{"compound": "Y2CsTe3", "space_group": "P-6m2, no. 187", "method": "r2SCAN+rVV10", "cell volume V [Å³]": 213.2, "number of formula units Z": 1}
{"compound": "Bi2O5Te", "space_group": "Aem2, no. 39", "method": "r2SCAN+rVV10", "cell volume V [Å³]": 1043, "number of formula units Z": 8}
{"compound": "CsCdSb", "space_group": "I41md", "method": "r2SCAN+rVV10", "cell volume V [Å³]": 451.4, "number of atoms in the cell": 12}
{"compound": "AlZr4C2As", "space_group": "P-6m2, no. 187", "method": "HSE03", "cell volume V (8 atoms) [Å³]": 134.2}
{"compound": "CeOs2RhB2", "space_group": "Cmmm", "method": "DFT (r2SCAN)", "cell volume V [Å³]": 160.7, "number of formula units Z": 2, "volume per atom [Å³]": 13.39}
{"compound": "In2SeS2", "space_group": "Cc, no. 9", "method": "r2SCAN+rVV10", "cell volume V [Å³]": 528.4, "number of formula units Z": 4}
{"compound": "vacancy-ordered double perovskite SnCs2Br6", "method": "DFT-PBEsol", "cell volume V (36 atoms) [Å³]": 1261}
{"compound": "SnGaCa2N", "space_group": "P21/m, no. 11", "method": "DFT (r2SCAN)", "cell volume V (Z = 2) [Å³]": 223.7}